1. rhombohedral YbCoGaO₄ (R3m): r2SCAN+U closest Ga–O contact distance 1.89 Å, closest Co–O contact distance 1.98 Å, closest Yb–O contact distance 2.22 Å
2. C2H8Br3CuNO (P-1): r2SCAN+rVV10 closest H–O contact distance 0.98 Å, closest N–H contact distance 1.03 Å, closest H–C contact distance 1.09 Å, closest H–Br contact distance 2.32 Å, closest Cu–Br contact distance 2.41 Å
3. tetragonal Mn₃Ni₁₂Zn (P4/mmm): r²SCAN shortest Ni–Ni distance 2.49 Å, closest Ni–Zn contact distance 2.49 Å, closest Mn–Ni contact distance 2.50 Å
4. monoclinic Cs₂K₃NaI₆ (C2/m): r2SCAN+rVV10 closest Na–I contact distance 3.35 Å, closest K–I contact distance 3.44 Å, closest Cs–I contact distance 3.73 Å
5. tetragonal Sr₂CuAu₄Zn₃ (P4̄m2): r²SCAN closest Au–Zn contact distance 2.54 Å, closest Cu–Au contact distance 2.60 Å, closest Sr–Cu contact distance 3.38 Å
6. monoclinic Y₄Ni₁₀Ga₂₁ (C2/m): r²SCAN closest Ni–Ga contact distance 2.34 Å, closest Y–Ga contact distance 2.86 Å
7. orthorhombic HfZn₅ (Cmmm): r²SCAN shortest Zn–Zn distance 2.55 Å, closest Hf–Zn contact distance 2.78 Å
8. monoclinic barium metasilicate (C2/c): r²SCAN closest Si–O contact distance 1.59 Å, closest Ba–O contact distance 2.66 Å
9. La5Ni2 (C2/c): r²SCAN closest La–Ni contact distance 2.78 Å
10. triclinic Na₂CuHgBr₆ (P1): r2SCAN+rVV10 closest Cu–Br contact distance 2.43 Å, closest Hg–Br contact distance 2.52 Å, closest Na–Br contact distance 2.85 Å
11. triclinic C₃₄H₂₆F₂N₁₀O₄Pd (P1̄): r2SCAN+rVV10 closest C–H contact distance 1.08 Å, closest O–N contact distance 1.23 Å, shortest N–N distance 1.28 Å, closest C–N contact distance 1.34 Å, closest C–F contact distance 1.35 Å, closest Pd–N contact distance 2.03 Å
12. cubic Co₃InB (Pm3̄m): r²SCAN closest Co–B contact distance 1.93 Å, closest Co–In contact distance 2.73 Å
13. tetragonal SrGaAlS₄ (P4/nbm): r²SCAN closest Al–S contact distance 2.25 Å, closest Ga–S contact distance 2.30 Å, closest Sr–S contact distance 3.16 Å
14. orthorhombic ordered Cu₂Br₀.₅Cl₂.₅ (Pmmn): r2SCAN+U closest Cu–Cl contact distance 2.24 Å, closest Cu–Br contact distance 2.40 Å
15. monoclinic Sc₃Bi₂Se (C2/m): r2SCAN+rVV10 closest Sc–Se contact distance 2.80 Å, closest Sc–Bi contact distance 2.90 Å
16. orthorhombic Sc₂Ru₂Ga (Immm): r²SCAN shortest Ru–Ru distance 2.46 Å, closest Ru–Ga contact distance 2.56 Å, closest Sc–Ru contact distance 2.72 Å